Compound  Space group  Theory  Result
fcc Pd  -  MACE-MPA-0 (machine-learned potential)  unit cell volume 62.08 Å³; number of atoms in the cell 4
rhombohedral In2 S3  R$\bar{3}$m, #166  r²SCAN+rVV10  unit cell volume (hexagonal axes) 336.2 Å³; number of formula units Z 3; volume per atom 22.41 Å³
ThSb2  P4/nmm  r²SCAN  unit cell volume 179.2 Å³; number of formula units Z 2
Y3AsTe3  P21/m  r²SCAN+rVV10  unit cell volume 437.6 Å³; number of atoms in the cell 14